Computed values

* demartinite (F6K2Si): r²SCAN largest electro-optic tensor element rij 0.32 pm/V, maximum electro-optic figure of merit n³r 0.85 pm/V, maximum electro-optic figure of merit n³r/ε (ε along the field) 0.15 pm/V
* CoPS (Pca21, No. 29): r²SCAN largest electro-optic tensor element rij 0.99 pm/V, maximum electro-optic figure of merit n³r 68.2 pm/V, maximum electro-optic figure of merit n³r/ε (ε along the field) 3.28 pm/V
* AlPS4 (I-4, No. 82): r²SCAN largest electro-optic tensor element rij 3.23 pm/V, maximum electro-optic figure of merit n³r 33.3 pm/V, maximum electro-optic figure of merit n³r/ε (ε along the field) 4.86 pm/V
* Sr5OS4 (I4): r2SCAN and r2SCAN+rVV10 largest electro-optic tensor element rij 0.83 pm/V, maximum electro-optic figure of merit n³r 7.12 pm/V, maximum electro-optic figure of merit n³r/ε (ε along the field) 0.57 pm/V
* Be2O7Rb2Si2 (Pnn2, No. 34): r²SCAN largest electro-optic tensor element rij 0.94 pm/V, maximum electro-optic figure of merit n³r 3.53 pm/V, maximum electro-optic figure of merit n³r/ε (ε along the field) 0.63 pm/V
* BiTa3(PO4)6 (R3): r²SCAN largest electro-optic tensor element rij 0.79 pm/V, maximum electro-optic figure of merit n³r 4.30 pm/V, maximum electro-optic figure of merit n³r/ε (ε along the field) 0.44 pm/V
* B2BaSe6Si (P1, No. 1): r²SCAN largest electro-optic tensor element rij 3.31 pm/V, maximum electro-optic figure of merit n³r 51.4 pm/V, maximum electro-optic figure of merit n³r/ε (ε along the field) 4.84 pm/V
* BaP2Si2 (P42mc, No. 105): r²SCAN largest electro-optic tensor element rij 2.99 pm/V, maximum electro-optic figure of merit n³r 82.0 pm/V, maximum electro-optic figure of merit n³r/ε (ε along the field) 5.59 pm/V
* HIO4Zn (Cc, No. 9): r2SCAN and r2SCAN+rVV10 largest electro-optic tensor element rij 5.86 pm/V, maximum electro-optic figure of merit n³r 34.9 pm/V, maximum electro-optic figure of merit n³r/ε (ε along the field) 4.50 pm/V
* ClO4PSn2 (Ama2, No. 40): r²SCAN largest electro-optic tensor element rij 5.24 pm/V, maximum electro-optic figure of merit n³r 47.9 pm/V, maximum electro-optic figure of merit n³r/ε (ε along the field) 3.72 pm/V
* CaP4Sr2 (Fdd2, No. 43): r2SCAN and r2SCAN+rVV10 largest electro-optic tensor element rij 1.95 pm/V, maximum electro-optic figure of merit n³r 50.4 pm/V, maximum electro-optic figure of merit n³r/ε (ε along the field) 3.24 pm/V
* Hg2MgS3 (Imm2, No. 44): r2SCAN and r2SCAN+rVV10 largest electro-optic tensor element rij 11.8 pm/V, maximum electro-optic figure of merit n³r 202 pm/V, maximum electro-optic figure of merit n³r/ε (ε along the field) 13.7 pm/V
* AsK3S3 (P213, No. 198): r2SCAN and r2SCAN+rVV10 largest electro-optic tensor element rij 0.60 pm/V, maximum electro-optic figure of merit n³r 3.88 pm/V, maximum electro-optic figure of merit n³r/ε (ε along the field) 0.50 pm/V, refractive index 1.864
* Ca2InAlO5 (Cmc21): r²SCAN largest electro-optic tensor element rij 1.77 pm/V, maximum electro-optic figure of merit n³r 11.6 pm/V, maximum electro-optic figure of merit n³r/ε (ε along the field) 0.83 pm/V
* K2PbO3 (Cmc21): r²SCAN largest electro-optic tensor element rij 3.31 pm/V, maximum electro-optic figure of merit n³r 22.4 pm/V, maximum electro-optic figure of merit n³r/ε (ε along the field) 2.79 pm/V
* N4SrWZn2 (I-42m, No. 121): r²SCAN largest electro-optic tensor element rij 4.66 pm/V, maximum electro-optic figure of merit n³r 75.9 pm/V, maximum electro-optic figure of merit n³r/ε (ε along the field) 4.37 pm/V
* GeMg3Te4 (I-42m, No. 121): r2SCAN and r2SCAN+rVV10 largest electro-optic tensor element rij 0.62 pm/V, maximum electro-optic figure of merit n³r 10.2 pm/V, maximum electro-optic figure of merit n³r/ε (ε along the field) 1.02 pm/V
* Al2CaMg2N4 (Cm, No. 8): r²SCAN largest electro-optic tensor element rij 3.42 pm/V, maximum electro-optic figure of merit n³r 36.8 pm/V, maximum electro-optic figure of merit n³r/ε (ε along the field) 2.55 pm/V
* chalcopyrite GeN2Zn: r²SCAN largest electro-optic tensor element rij 0.42 pm/V, maximum electro-optic figure of merit n³r 5.60 pm/V, maximum electro-optic figure of merit n³r/ε (ε along the field) 0.56 pm/V
* Ag3(SO4)F (P-43m): r²SCAN largest electro-optic tensor element rij 0.47 pm/V, maximum electro-optic figure of merit n³r 2.98 pm/V, maximum electro-optic figure of merit n³r/ε (ε along the field) 0.34 pm/V, refractive index 1.851
* CdS (R3m): r2SCAN and r2SCAN+rVV10 largest electro-optic tensor element rij 3.22 pm/V, maximum electro-optic figure of merit n³r 41.0 pm/V, maximum electro-optic figure of merit n³r/ε (ε along the field) 4.55 pm/V
* Al14Ca11O32 (C2, No. 5): r²SCAN largest electro-optic tensor element rij 0.59 pm/V, maximum electro-optic figure of merit n³r 2.39 pm/V, maximum electro-optic figure of merit n³r/ε (ε along the field) 0.39 pm/V
* LaO2TeY (I4mm, No. 107): r²SCAN largest electro-optic tensor element rij 1.89 pm/V, maximum electro-optic figure of merit n³r 24.4 pm/V, maximum electro-optic figure of merit n³r/ε (ε along the field) 1.61 pm/V
* CuGaSSe (I212121, No. 24): r²SCAN largest electro-optic tensor element rij 2.94 pm/V, maximum electro-optic figure of merit n³r 71.0 pm/V, maximum electro-optic figure of merit n³r/ε (ε along the field) 6.63 pm/V